PBEsol+U run on monoclinic EuLiAsS₃ in No. 14 finished: band center of the strongest IR absorption = 307 cm^-1, infrared intensity I_IR of the strongest IR-active phonon = 428 km/mol, IR intensity summed over all modes = 2224 km/mol, highest polar LO phonon frequency = 393 cm^-1
r2SCAN+rVV10 run on R-3m Ba3As2O8(0001) on P63/mmc MoSe2(0001) finished: work of separation per unit area = 0.325 J m-2, minimum interfacial distance = 3.60 Å, interface dipole potential step ΔV = -0.331 eV
r2SCAN run on orthorhombic europium platinum silicide Eu₂Pt₃Si₅ in No. 72 finished: plasma energy ħω_p = 2.39 eV, root-mean-square Fermi velocity = 3.11 ×10⁵ m/s, product of electrical resistivity ρ and carrier mean free path λ = 29.5 ×10⁻¹⁶ Ω m², smallest intraband plasma frequency = 2.06 eV, highest plasma frequency ω_p in any direction = 2.72 eV, electrical resistivity times electron mean free path (ρ·λ) for transport along the best axis = 24.8 ×10⁻¹⁶ Ω m²
MACE-MPA-0 (machine-learned potential) run on hexagonal Ni-Au-Sn compound Ni₃AuSn₂ in No. 194 finished: aggregate shear-wave velocity V_S = 2.202 km/s, elastic Debye temperature θ_D = 285.3 K
r2SCAN+rVV10 run on trigonal MoW₃Se₆S₂ in No. 156 finished: density of states effective mass for electrons = 0.95 mₑ, N_c at room temperature = 2.3e+19 cm⁻³, spacing of the two lowest CBs = 0.61 eV, effective mass of holes = 1.0 mₑ, m_dh* = 0.88 mₑ, effective density of states in the valence band at room temperature = 2.1e+19 cm⁻³
r2SCAN run on cubic beryllium zinc sulfide BeZn₃S₄ in No. 215 finished: static dielectric constant κ = 8.3
EAM (force field) run on rhombohedral Co-Pt-Fe compound Co₃Pt₂Fe₃ in No. 166 finished: cell volume per atom = 11.6 Å³/atom
r2SCAN run on tetragonal strontium aluminum rhodium oxide Sr₈AlRh₃O₁₆ in No. 121 finished: number of electrons in occupied 3p states per Al atom = 0.6, band center ε_3p − E_F of occupied Al states = -4.46 eV, number of electrons in occupied 4d states per Rh atom = 6.9, band center ε_4d − E_F of occupied Rh states = -3.81 eV, number of electrons in occupied 2p states per O atom = 5.1, band center ε_2p − E_F of occupied O states = -2.82 eV